Simulation summary

Mn8Si in R-3
functional: DFT (r2SCAN)
heat of formation: -0.05 eV atom⁻¹

VWGe in P-62m
functional: DFT (r2SCAN)
heat of formation: -0.01 eV atom⁻¹

Ba13Nb14O42 in P-1
functional: DFT (r2SCAN)
heat of formation: -3.12 eV atom⁻¹

Ca2IrZn6 in P-3m1
functional: DFT (r2SCAN)
heat of formation: -0.33 eV atom⁻¹

In2H2SeS in P-1, 2/2 superlattice
functional: r2SCAN+D3(BJ)
heat of formation: -0.45 eV atom⁻¹

HfGe2O6 in Pbcn
functional: HSEsol
heat of formation: -2.44 eV atom⁻¹

zircon-type LuAsO4
functional: DFT (r2SCAN)
heat of formation: -2.58 eV atom⁻¹

Co5Zn2GaB2 in P4/mbm
functional: DFT (r2SCAN)
heat of formation: -0.11 eV atom⁻¹

MgSc2Te4 in R-3m
functional: optB88-vdW
heat of formation: -1.18 eV atom⁻¹

Sr2PdSn6 in P-3m1
functional: DFT (r2SCAN)
heat of formation: -0.48 eV atom⁻¹

LuAlCl6 in C2
functional: r2SCAN+D3(BJ)
heat of formation: -2.21 eV atom⁻¹

BaLaMg4Cu18 in P-6m2
functional: DFT (r2SCAN)
heat of formation: -0.09 eV atom⁻¹

AgAu5P in P4/mmm
functional: DFT (r2SCAN)
heat of formation: 0.08 eV atom⁻¹

Sm5Ga2Te2 in Cmce
functional: DFT (r2SCAN)
heat of formation: -1.11 eV atom⁻¹

Ho3Cu4Si4 in Immm
functional: DFT (r2SCAN)
heat of formation: -0.69 eV atom⁻¹

CeCr4Se8 in R-3m
functional: DFT (r2SCAN)
heat of formation: -1.04 eV atom⁻¹

Sc5Au4Sn in P4/mmm
functional: DFT (r2SCAN)
heat of formation: -0.79 eV atom⁻¹

ZrMoS4 in Cm
functional: r2SCAN+D3(BJ)-ATM
heat of formation: -1.23 eV atom⁻¹

CsCl-type TlI in Pm-3m
functional: r2SCAN+rVV10
heat of formation: -0.71 eV atom⁻¹
experiment: TlI (Cmcm): formation enthalpy -123.5 kJ/mol

Ta3Pt4C in P-1
functional: DFT (r2SCAN)
heat of formation: -0.64 eV atom⁻¹

Y6AsPS4 in C2/m
functional: optB86b-vdW
remark: doubtful: it includes the strain energy of another functional's geometry
heat of formation: -2.07 eV atom⁻¹

ordered SiTe0.5S1.5 in C2
functional: PET-OMAD-S (machine-learned potential)
heat of formation: -0.47 eV atom⁻¹

TiVWMo3 in P2_1/m
functional: DFT (r2SCAN)
heat of formation: -0.11 eV atom⁻¹

Sc3MgC in Pm-3m
functional: DFT-LDA
heat of formation: -0.34 eV atom⁻¹

Ag2AlH5 in P4/mmm
functional: optB88-vdW
remark: doubtful: it includes the strain energy of another functional's geometry
heat of formation: 0.43 eV atom⁻¹

TiTe3 in P4/mmm
functional: MACE-MPA-0 (machine-learned potential)
heat of formation: -0.08 eV atom⁻¹

Bi3O in P6_3/mcm
functional: DFT (r2SCAN)
heat of formation: -0.12 eV atom⁻¹

In8P4As3Sb in P3m1
functional: DFT (PBEsol)
heat of formation: -0.15 eV atom⁻¹

Ir3CuAl4 in P4/mmm
functional: SevenNet-0 (machine-learned potential)
heat of formation: -0.80 eV atom⁻¹

HgIn2SnBr4 in C2/m
functional: r2SCAN+rVV10
heat of formation: -0.66 eV atom⁻¹

CaVF4 in I41md
functional: r2SCAN+U
heat of formation: -3.57 eV atom⁻¹

Ba3GeAlSn2 in Imm2
functional: hybrid DFT (HSE06)
heat of formation: -0.64 eV atom⁻¹